Calculated properties

We ran r2SCAN+rVV10 on AgTe2 in P6_3/mmc, no. 194 and found that its reflection dip wavelength λ_dip is 480 nm and its reflectance R(λ_dip) is 21 %.
We ran r²SCAN on PdSn5As4 in I4/mmm, no. 139 and found that its reflection dip wavelength λ_dip is 610 nm and its reflectance R(λ_dip) is 71 %.
When YAmN2 in R-3m, no. 166 is calculated with r²SCAN, the reflection dip wavelength λ_dip is 600 nm and the reflectance R(λ_dip) is 25 %.
We ran r2SCAN+rVV10 on ZrTaSe4 in C2/m, no. 12 and found that its reflection dip wavelength λ_dip is 400 nm and its reflectance R(λ_dip) is 20 %.
When Sr2CaMg3 in P4/mmm is calculated with r²SCAN, the reflection dip wavelength λ_dip is 680 nm and the reflectance R(λ_dip) is 54 %.
We ran r²SCAN on Ca5Ag4Zn in P4/mmm, no. 123 and found that its reflection dip wavelength λ_dip is 700 nm and its reflectance R(λ_dip) is 64 %.
We ran r²SCAN on orthorhombic Zr7Ni10 in Cmce, no. 64 and found that its reflection dip wavelength λ_dip is 410 nm and its reflectance R(λ_dip) is 48 %.
When L1₀-ordered AgAu is calculated with r²SCAN, the reflection dip wavelength λ_dip is 460 nm and the reflectance R(λ_dip) is 39 %.